* CuPd5Ti2 (I4/mmm, tetragonal): r2SCAN (remark: other calculations of this phase find no net moment) magnetic moment 1.18 μB/formula unit
* AuPd8Fe2 (C2/m, monoclinic): HSE06 magnetic moment 9.37 μB/formula unit
* TiBa2S4 (Pnma, orthorhombic): r2SCAN magnetic moment 0.00 μB/formula unit
* Co3RuAl2 (P4mm): PBEsol+SOC (remark: another spin order may be lower) magnetic moment 4.59 μB/formula unit
* BiVZr2 (I4/mcm, tetragonal): r2SCAN magnetic moment 0.00 μB/formula unit
* RhFe3Ca2As4 (P42/mcm, tetragonal): PBEsol magnetic moment 0.00 μB/formula unit
* Nb3MnO8 (Cm, monoclinic): r2SCAN+U magnetic moment 1.00 μB/formula unit
* Al4GeS7 (Pmn21, orthorhombic): r2SCAN magnetic moment 0.00 μB/formula unit
* Sr2FeIr4Ge3 (P-4m2): LDA+SOC (remark: another spin order may be lower) magnetic moment 2.84 μB/formula unit
* SnAg3Ge4P6 (Fmm2, orthorhombic): r2SCAN magnetic moment 0.00 μB/formula unit
* PbGeS2 (P21, monoclinic): r2SCAN+rVV10 magnetic moment 0.00 μB/formula unit
* Mn9O8Cl2 (P-4m2): r2SCAN+U (remark: the magnetic order is undecided) magnetic moment 5.00 μB/formula unit